Calculated properties

DFT (r2SCAN) run on Sr10Mg5W2Mo3O30 (C2/m) finished: mean Bader charge (Sr) = 1.64 e, mean Bader charge (Mg) = 1.76 e, mean Bader charge (W) = 3.13 e, mean Bader charge (Mo) = 2.87 e, mean Bader charge (O) = -1.34 e
DFT (r2SCAN) run on B31 MnP finished: mean Bader charge (Mn) = 0.71 e, mean Bader charge (P) = -0.71 e
r2SCAN+rVV10 run on C15H17ClCuN2O2 (P-1) finished: mean Bader charge (N) = -1.29 e, mean Bader charge (H) = 0.09 e, mean Bader charge (Cu) = 1.08 e, mean Bader charge (C) = 0.20 e, mean Bader charge (O) = -1.19 e, mean Bader charge (Cl) = -0.66 e
DFT (r2SCAN) run on TiAu9 (C2/m) finished: mean Bader charge (Ti) = 1.62 e, mean Bader charge (Au) = -0.18 e
DFT (r2SCAN) run on Ca4Cu5Si3 (Cm) finished: mean Bader charge (Ca) = 1.35 e, mean Bader charge (Cu) = -0.59 e, mean Bader charge (Si) = -0.82 e
r2SCAN+rVV10 run on C10H16N4Se3 (P21) finished: mean Bader charge (C) = 0.41 e, mean Bader charge (H) = 0.04 e, mean Bader charge (N) = -1.29 e, mean Bader charge (Se) = 0.15 e
DFT (r2SCAN) run on GdMoC2 (Pnma) finished: mean Bader charge (Gd) = 1.69 e, mean Bader charge (Mo) = 1.42 e, mean Bader charge (C) = -1.55 e
r2SCAN+rVV10 run on Ba8SbP4 (F-43m) finished: mean Bader charge (Ba) = 1.25 e, mean Bader charge (Sb) = -1.94 e, mean Bader charge (P) = -1.92 e
DFT (r2SCAN) run on ScNi4Al3 (R-3m) finished: mean Bader charge (Sc) = 1.51 e, mean Bader charge (Ni) = -1.60 e, mean Bader charge (Al) = 1.64 e
r2SCAN+U+rVV10 run on FrFe2Cl6 (C2) finished: mean Bader charge (Fr) = 0.91 e, mean Bader charge (Fe) = 1.45 e, mean Bader charge (Cl) = -0.64 e
r2SCAN+rVV10 run on Ba3Hf2S7 (Cmmm) finished: mean Bader charge (Ba) = 1.53 e, mean Bader charge (Hf) = 2.24 e, mean Bader charge (S) = -1.29 e
DFT (r2SCAN) run on Y5P4O (I4) finished: mean Bader charge (Y) = 1.85 e, mean Bader charge (P) = -1.93 e, mean Bader charge (O) = -1.51 e
DFT (r2SCAN) run on K2SrBe2Cl8 (R-3m) finished: mean Bader charge (K) = 0.88 e, mean Bader charge (Sr) = 1.71 e, mean Bader charge (Be) = 1.72 e, mean Bader charge (Cl) = -0.86 e
DFT (r2SCAN) run on Y2ZrCo2 (P4/mbm) finished: mean Bader charge (Y) = 1.40 e, mean Bader charge (Zr) = 0.45 e, mean Bader charge (Co) = -1.62 e
DFT (r2SCAN) run on IrBe2 (Cmcm) finished: mean Bader charge (Ir) = -3.19 e, mean Bader charge (Be) = 1.59 e
DFT (r2SCAN) run on V2Se3 (P2_1/m) finished: mean Bader charge (V) = 1.35 e, mean Bader charge (Se) = -0.90 e
DFT (r2SCAN) run on Ra2Cu2O3 (C2/m) finished: mean Bader charge (Ra) = 1.55 e, mean Bader charge (Cu) = 0.44 e, mean Bader charge (O) = -1.33 e
r2SCAN+rVV10 run on HfZr2Se6 (P-3m1) finished: mean Bader charge (Hf) = 2.09 e, mean Bader charge (Zr) = 2.03 e, mean Bader charge (Se) = -1.02 e
DFT (r2SCAN) run on Yb3Ni7B2 (P6_3/mmc) finished: mean Bader charge (Yb) = 1.30 e, mean Bader charge (Ni) = -0.47 e, mean Bader charge (B) = -0.32 e
DFT (r2SCAN) run on AuF3 (R-3c) finished: mean Bader charge (Au) = 1.68 e, mean Bader charge (F) = -0.56 e
DFT (r2SCAN) run on YSiBO5 (P31) finished: mean Bader charge (Y) = 2.35 e, mean Bader charge (Si) = 3.32 e, mean Bader charge (B) = 2.44 e, mean Bader charge (O) = -1.62 e
DFT (r2SCAN) run on PaU2O8 (Pmma) finished: mean Bader charge (Pa) = 3.05 e, mean Bader charge (U) = 2.98 e, mean Bader charge (O) = -1.13 e
r2SCAN+rVV10 run on Tl3AgU2S6 (C2/m) finished: mean Bader charge (Tl) = 0.60 e, mean Bader charge (Ag) = 0.49 e, mean Bader charge (U) = 2.07 e, mean Bader charge (S) = -1.07 e
DFT (r2SCAN) run on BaNiAl (P2_13) finished: mean Bader charge (Ba) = 1.13 e, mean Bader charge (Ni) = -1.96 e, mean Bader charge (Al) = 0.82 e
DFT (r2SCAN) run on LaPt2AuSi (P4/nmm) finished: mean Bader charge (La) = 1.72 e, mean Bader charge (Pt) = -1.29 e, mean Bader charge (Au) = -0.37 e, mean Bader charge (Si) = 1.23 e
DFT (r2SCAN) run on Ca6Au2Sn7 (C2/m) finished: mean Bader charge (Ca) = 1.39 e, mean Bader charge (Au) = -1.23 e, mean Bader charge (Sn) = -0.84 e
DFT (r2SCAN) run on LiAu3Sn4 (P63mc) finished: mean Bader charge (Li) = 0.88 e, mean Bader charge (Au) = -1.03 e, mean Bader charge (Sn) = 0.55 e
DFT (r2SCAN) run on WNi2 (Immm) finished: mean Bader charge (W) = 0.64 e, mean Bader charge (Ni) = -0.32 e
r2SCAN+rVV10 run on RbNpTeSe (R3m) finished: mean Bader charge (Rb) = 0.78 e, mean Bader charge (Np) = 1.73 e, mean Bader charge (Te) = -1.21 e, mean Bader charge (Se) = -1.31 e
DFT (r2SCAN) run on NaTl3W2O8 (P-3m1) finished: mean Bader charge (Na) = 0.90 e, mean Bader charge (Tl) = 0.81 e, mean Bader charge (W) = 2.88 e, mean Bader charge (O) = -1.14 e
DFT (r2SCAN) run on Rb2SrCr2O8 (R-3m) finished: mean Bader charge (Rb) = 0.89 e, mean Bader charge (Sr) = 1.72 e, mean Bader charge (Cr) = 2.17 e, mean Bader charge (O) = -0.98 e
DFT (r2SCAN) run on YScCuAl (F-43m) finished: mean Bader charge (Y) = 1.46 e, mean Bader charge (Sc) = 1.44 e, mean Bader charge (Cu) = -1.27 e, mean Bader charge (Al) = -1.63 e